First-principles data

We ran r²SCAN on HfPdZn₁₁ (C2/m) and found that its unscreened free-carrier plasma energy ħω_p is 5.17 eV, its unscreened plasma energy (minimum over polarisation directions) is 4.59 eV, its lowest volume plasmon energy Ep is 12.97 eV, its negative of the ratio of the real to the imaginary part of the permittivity at 633 nm is 0.17, its αs (opaque sample) is 35 % and its luminous transmittance T_lum for a 10 nm thin film is 22 %.
When Y₄TeS₂ (R-3m) is calculated with r²SCAN+rVV10, the unscreened free-carrier plasma energy ħω_p is 1.66 eV, the unscreened plasma energy (minimum over polarisation directions) is 1.06 eV, the lowest volume plasmon energy Ep is 16.11 eV, the negative of the ratio of the real to the imaginary part of the permittivity at 633 nm is 0.12, the αs (opaque sample) is 50 % and the luminous transmittance T_lum for a 10 nm thin film is 44 %.
We ran r²SCAN on Sr₂Zn₅In (Cmcm) and found that its unscreened free-carrier plasma energy ħω_p is 3.64 eV, its unscreened plasma energy (minimum over polarisation directions) is 2.68 eV, its lowest volume plasmon energy Ep is 11.08 eV, its negative of the ratio of the real to the imaginary part of the permittivity at 633 nm is 0.56, its αs (opaque sample) is 32 % and its luminous transmittance T_lum for a 10 nm thin film is 31 %.
We ran r²SCAN on Sc3HfIr2 (Pmc21) and found that its unscreened free-carrier plasma energy ħω_p is 2.11 eV, its unscreened plasma energy (minimum over polarisation directions) is 1.72 eV, its lowest volume plasmon energy Ep is 13.45 eV, its αs (opaque sample) is 48 %, its luminous transmittance T_lum for a 10 nm thin film is 27 % and its spectral extent of optical hyperbolicity is 0.00 eV.
When CaCoB (P4/nmm) is calculated with r²SCAN+rVV10, the unscreened free-carrier plasma energy ħω_p is 1.82 eV, the unscreened plasma energy (minimum over polarisation directions) is 1.43 eV, the lowest volume plasmon energy Ep is 10.70 eV, the αs (opaque sample) is 50 %, the luminous transmittance T_lum for a 10 nm thin film is 43 % and the spectral extent of optical hyperbolicity is 0.00 eV.
When LaCoP (P6₃/mmc) is calculated with r²SCAN, the unscreened free-carrier plasma energy ħω_p is 2.98 eV, the unscreened plasma energy (minimum over polarisation directions) is 1.43 eV, the lowest volume plasmon energy Ep is 14.85 eV, the negative of the ratio of the real to the imaginary part of the permittivity at 633 nm is 0.17, the αs (opaque sample) is 48 % and the luminous transmittance T_lum for a 10 nm thin film is 41 %.
We ran r²SCAN on Au₅Al₂ (C2/c) and found that its unscreened free-carrier plasma energy ħω_p is 6.06 eV, its unscreened plasma energy (minimum over polarisation directions) is 5.79 eV, its negative of the ratio of the real to the imaginary part of the permittivity at 633 nm is 1.1, its αs (opaque sample) is 24 %, its luminous transmittance T_lum for a 10 nm thin film is 27 % and its spectral extent of optical hyperbolicity is 0.00 eV.
We ran r²SCAN on CaCu₄Ag₈ (I4/mmm) and found that its unscreened free-carrier plasma energy ħω_p is 6.80 eV, its unscreened plasma energy (minimum over polarisation directions) is 6.45 eV, its lowest volume plasmon energy Ep is 7.52 eV, its negative of the ratio of the real to the imaginary part of the permittivity at 633 nm is 2.8, its αs (opaque sample) is 20 % and its luminous transmittance T_lum for a 10 nm thin film is 48 %.
When Y₆C₂PTe₃ (C2/m) is calculated with r²SCAN, the unscreened free-carrier plasma energy ħω_p is 2.53 eV, the unscreened plasma energy (minimum over polarisation directions) is 1.82 eV, the lowest volume plasmon energy Ep is 0.94 eV, the width of the transparent region above the plasmon frequency is 0.51 eV, the αs (opaque sample) is 67 % and the luminous transmittance T_lum for a 10 nm thin film is 41 %.
We ran r²SCAN on La₂Au₃Al (Pmm2) and found that its unscreened free-carrier plasma energy ħω_p is 3.59 eV, its unscreened plasma energy (minimum over polarisation directions) is 3.02 eV, its lowest volume plasmon energy Ep is 11.90 eV, its negative of the ratio of the real to the imaginary part of the permittivity at 633 nm is 0.57, its αs (opaque sample) is 38 % and its luminous transmittance T_lum for a 10 nm thin film is 39 %.
We ran r²SCAN+rVV10 on LaAuSb2 (I4/mmm) and found that its unscreened free-carrier plasma energy ħω_p is 4.45 eV, its unscreened plasma energy (minimum over polarisation directions) is 1.42 eV, its lowest volume plasmon energy Ep is 13.32 eV, its αs (opaque sample) is 45 %, its luminous transmittance T_lum for a 10 nm thin film is 17 % and its spectral extent of optical hyperbolicity is 0.52 eV.
When Sr₂Ag₃InGe₄ (P-4m2) is calculated with r²SCAN, the unscreened free-carrier plasma energy ħω_p is 4.08 eV, the unscreened plasma energy (minimum over polarisation directions) is 2.10 eV, the lowest volume plasmon energy Ep is 12.63 eV, the αs (opaque sample) is 44 %, the luminous transmittance T_lum for a 10 nm thin film is 28 % and the spectral extent of optical hyperbolicity is 0.17 eV.
We ran r²SCAN on Y₂Pt₄Al₃ (Cmce) and found that its unscreened free-carrier plasma energy ħω_p is 3.25 eV, its unscreened plasma energy (minimum over polarisation directions) is 3.11 eV, its lowest volume plasmon energy Ep is 14.71 eV, its negative of the ratio of the real to the imaginary part of the permittivity at 633 nm is 0.08, its αs (opaque sample) is 42 % and its luminous transmittance T_lum for a 10 nm thin film is 29 %.
When Cu₁₂AuGa₃ (P4/mmm) is calculated with r²SCAN, the unscreened free-carrier plasma energy ħω_p is 7.53 eV, the unscreened plasma energy (minimum over polarisation directions) is 7.00 eV, the lowest volume plasmon energy Ep is 12.39 eV, the negative of the ratio of the real to the imaginary part of the permittivity at 633 nm is 1.9, the αs (opaque sample) is 20 % and the luminous transmittance T_lum for a 10 nm thin film is 37 %.
When Cu₉GaAl₂ (P4/mmm) is calculated with r²SCAN, the unscreened free-carrier plasma energy ħω_p is 8.52 eV, the unscreened plasma energy (minimum over polarisation directions) is 8.47 eV, the lowest volume plasmon energy Ep is 16.62 eV, the negative of the ratio of the real to the imaginary part of the permittivity at 633 nm is 1.8, the αs (opaque sample) is 22 % and the luminous transmittance T_lum for a 10 nm thin film is 44 %.
We ran r²SCAN on Y₂PdPt₃Ge₄ (P-4m2) and found that its unscreened free-carrier plasma energy ħω_p is 4.71 eV, its unscreened plasma energy (minimum over polarisation directions) is 3.32 eV, its lowest volume plasmon energy Ep is 15.77 eV, its negative of the ratio of the real to the imaginary part of the permittivity at 633 nm is 0.36, its αs (opaque sample) is 42 % and its luminous transmittance T_lum for a 10 nm thin film is 40 %.
When V₂CP MAX phase is calculated with r²SCAN, the unscreened free-carrier plasma energy ħω_p is 4.19 eV, the unscreened plasma energy (minimum over polarisation directions) is 3.84 eV, the lowest volume plasmon energy Ep is 20.24 eV, the αs (opaque sample) is 44 %, the luminous transmittance T_lum for a 10 nm thin film is 24 % and the spectral extent of optical hyperbolicity is 0.00 eV.
We ran r²SCAN on Pd₄Cu₃Si (I4/mmm) and found that its unscreened free-carrier plasma energy ħω_p is 5.57 eV, its unscreened plasma energy (minimum over polarisation directions) is 5.06 eV, its negative of the ratio of the real to the imaginary part of the permittivity at 633 nm is 0.50, its αs (opaque sample) is 36 %, its luminous transmittance T_lum for a 10 nm thin film is 29 % and its spectral extent of optical hyperbolicity is 0.00 eV.
We ran r²SCAN on ZrNi₄P₂ (P4₂/mnm) and found that its unscreened free-carrier plasma energy ħω_p is 3.31 eV, its unscreened plasma energy (minimum over polarisation directions) is 3.17 eV, its negative of the ratio of the real to the imaginary part of the permittivity at 633 nm is 0.04, its αs (opaque sample) is 44 %, its luminous transmittance T_lum for a 10 nm thin film is 34 % and its mean imaginary part of the interband dielectric function from 800 to 2500 nm is 40.
We ran r²SCAN on Hf3Pt4 (R-3) and found that its unscreened free-carrier plasma energy ħω_p is 2.78 eV, its unscreened plasma energy (minimum over polarisation directions) is 2.47 eV, its lowest volume plasmon energy Ep is 15.39 eV, its αs (opaque sample) is 44 %, its luminous transmittance T_lum for a 10 nm thin film is 25 % and its spectral extent of optical hyperbolicity is 0.00 eV.
We ran r²SCAN on TaCo₄Zn (F-43m) and found that its unscreened free-carrier plasma energy ħω_p is 3.37 eV, its lowest volume plasmon energy Ep is 16.34 eV, its negative of the ratio of the real to the imaginary part of the permittivity at 633 nm is 0.14, its αs (opaque sample) is 38 %, its luminous transmittance T_lum for a 10 nm thin film is 20 % and its mean imaginary part of the interband dielectric function from 800 to 2500 nm is 54.
We ran r²SCAN on HfPtZn (P-62m) and found that its unscreened free-carrier plasma energy ħω_p is 4.02 eV, its unscreened plasma energy (minimum over polarisation directions) is 3.17 eV, its lowest volume plasmon energy Ep is 13.75 eV, its αs (opaque sample) is 43 %, its luminous transmittance T_lum for a 10 nm thin film is 20 % and its spectral extent of optical hyperbolicity is 0.00 eV.
We ran r²SCAN on MgTi3Ni4 (R-3m) and found that its unscreened free-carrier plasma energy ħω_p is 3.02 eV, its unscreened plasma energy (minimum over polarisation directions) is 2.47 eV, its lowest volume plasmon energy Ep is 15.25 eV, its αs (opaque sample) is 44 %, its luminous transmittance T_lum for a 10 nm thin film is 27 % and its spectral extent of optical hyperbolicity is 0.00 eV.
When ScIn₂F₆ (P-1) is calculated with r²SCAN, the unscreened free-carrier plasma energy ħω_p is 2.93 eV, the unscreened plasma energy (minimum over polarisation directions) is 0.26 eV, the lowest volume plasmon energy Ep is 3.07 eV, the interband threshold energy Eib is 7.75 eV, the width of the transparent region above the plasmon frequency is 4.68 eV and the αs (opaque sample) is 66 %.